Formula; Space group; System; Method; Result
B20 PtAl; P213; interstitial H; r²SCAN; "E_b of one added H atom -0.79 eV; volume occupied by a single inserted H atom 3.3 Å^3"
monoclinic Ni₅Ge₃; No. 15; Hᵢ center; r²SCAN; "E_b of one added H atom -0.35 eV; volume occupied by a single inserted H atom 3.2 Å^3; net spin moment change of the simulation cell after inserting one hydrogen atom 0.00 μ_B"
tetragonal Ta₅Ge₃; No. 140; Hᵢ center; r²SCAN; "E_b of one added H atom 0.01 eV; volume occupied by a single inserted H atom 2.5 Å^3; net spin moment change of the simulation cell after inserting one hydrogen atom 0.00 μ_B"
orthorhombic TiNb₃C₄; No. 65; Hᵢ center; r²SCAN; "E_b of one added H atom -1.38 eV; volume occupied by a single inserted H atom 3.0 Å^3; net spin moment change of the simulation cell after inserting one hydrogen atom 0.00 μ_B"
tetragonal NiRhAs; No. 129; Hᵢ center; r²SCAN; "E_b of one added H atom -1.05 eV; volume occupied by a single inserted H atom 3.6 Å^3; net spin moment change of the simulation cell after inserting one hydrogen atom 0.00 μ_B"